First-principles data

At the GGA-PBEsol level, Ti₃P₂S₃ [P-62m, no. 189] shows a cell volume of 129.7 Å³, a number of atoms in the cell of 8 and a volume per atom of 16.21 Å³.